TmCo4B (thulium cobalt boride) (P6/mmm, no. 191) / r2SCAN / magnetic moment at the boron sites with 4f moments omitted -0.07 μ_B